The v_Hf–Ti_Hf center in ferroelectric orthorhombic HfO2 was studied in hybrid DFT (HSE06) (remark: Ti_Hf–v_Hf(-4) may not be converged; Ti_Hf–v_Hf can rearrange into a lower defect), where its metastable E(3−/4−) - E_VBM equals 1.72 eV and its metastable E_CBM - E(3−/4−) equals 4.36 eV.